Calculated properties

Formula & Functional & Remark & Theoretical band gap E$_g$ excluding band-tail states [eV] \\
\hline
amorphous GeSiSeS (atomic ratio Ge:Si:Se:S = 40:17:28.8:14.2) & HSE & a learned potential made the glass & 1.766 \\
amorphous GaTeS (atomic ratio Ga:Te:S = 15:73.1:11.9) & HSE & a learned potential made the glass & 1.286 \\
amorphous GaSiTe (atomic ratio Ga:Si:Te = 12:18:70) & HSE & a learned potential made the glass & 1.535 \\
amorphous GeSe (atomic ratio Ge:Se = 32:68) & HSE & a learned potential made the glass & 2.295 \\